Pd2Au3CuSn6 (P-3m1) by r2SCAN+SOC (remark: doubtful: it includes the strain energy of another functional's geometry) => E_f -0.25 eV atom⁻¹
Zn3HgSe4 (Fmm2), Aem2 order by DFT (PBEsol) => E_f -0.54 eV atom⁻¹
MnSeTe, sheet by PET-OMat-S (machine-learned potential) (remark: doubtful: it includes the strain energy of another functional's geometry) => E_f -0.36 eV atom⁻¹
Rb2LiFeMo3O12 (Pnma) by r2SCAN+U => E_f -2.07 eV atom⁻¹
Cs3TeF (Pm-3m) by r2SCAN+rVV10 => E_f -1.97 eV atom⁻¹
Rb2FePu3O12 (C2/m) by r2SCAN meta-GGA => E_f -2.36 eV atom⁻¹
Be4Se3O (P-43m) by DFT-LDA => E_f -1.14 eV atom⁻¹
Sn3Si2 (I41/amd) by HSE06 hybrid DFT => E_f 0.16 eV atom⁻¹
Cs2TmZn3F12 (R-3m) by r2SCAN meta-GGA => E_f -3.02 eV atom⁻¹
SrPdAg (P-6m2) by mBEEF (remark: doubtful: it includes the strain energy of another functional's geometry) => E_f -0.48 eV atom⁻¹
NaTiO(AsO4) (P21/c) by r2SCAN meta-GGA => E_f -2.32 eV atom⁻¹
Er5Ni2Te2 (Cmcm) by r2SCAN meta-GGA => E_f -0.91 eV atom⁻¹
Ti3Ni (Pm-3n) by RPA@r2SCAN (remark: doubtful: it includes the strain energy of another functional's geometry) => E_f -0.14 eV atom⁻¹
CsLiGeF6 (P312) by PET-MAD-S 1.6 (machine-learned potential) => E_f -2.99 eV atom⁻¹
Au3Cu (Pmmn) by MACE-MPA-0 (machine-learned potential) => E_f -0.01 eV atom⁻¹ [experiment: Au3Cu (phase not stated): formation enthalpy = -16.1 kJ/mol (298 K)]
SnSiTe3 (P-31m) by r2SCAN+rVV10 => E_f -0.19 eV atom⁻¹
Mo6RhNi (Pm-3) by MACE-MPA-0 (machine-learned potential) => E_f 0.00 eV atom⁻¹
CsC7Bi3 (Pc) by r2SCAN meta-GGA => E_f -0.07 eV atom⁻¹
Sr2CaSn9 (P4/mmm) by r2SCAN meta-GGA => E_f -0.36 eV atom⁻¹
CaCuO2 (Cmmm) by N12 => E_f -1.66 eV atom⁻¹
YLuZrP3 (Cmcm) by r2SCAN meta-GGA => E_f -1.73 eV atom⁻¹
NiAgPd2Al2 (P3m1) by HSE06 hybrid DFT => E_f -0.64 eV atom⁻¹
AlB2-type chromium diboride (P6/mmm) by MACE-MPA-0 (a learned potential that was trained on PBE), at its own relaxed structure and not DFT's => E_f -0.35 eV atom⁻¹ [experiment: formation enthalpy = -0.434 eV/atom (hexagonal)]
CrTaSe5 (P2_1/m) by r2SCAN+rVV10 => E_f -0.74 eV atom⁻¹
CdZn15Ge16O48 (R3) by r2SCANh => E_f -1.77 eV atom⁻¹
Sr3GaAs3 (Cmce) by r2SCAN+rVV10 => E_f -1.23 eV atom⁻¹
Mn3OF5 (P-1) by r2SCAN+U => E_f -2.73 eV atom⁻¹
W3Co (Pm-3n) by HSE06 hybrid DFT (remark: doubtful: it includes the strain energy of another functional's geometry) => E_f 0.24 eV atom⁻¹
V2CoMg (F-43m) by DFT (PBEsol) => E_f 0.26 eV atom⁻¹
WFe14Al (P4/mmm) by r2SCAN meta-GGA => E_f -0.01 eV atom⁻¹
SrGa3Al4 (P4/mmm) by r2SCAN+D4 => E_f -0.23 eV atom⁻¹
ScRh3Si2 (Imma) by r2SCAN meta-GGA => E_f -1.02 eV atom⁻¹